First-principles data

At the BEEF-vdW level, Pd$_4$Cu in Fmmm shows a unit cell volume of 302.2 Å³ and a number of atoms in the cell of 20.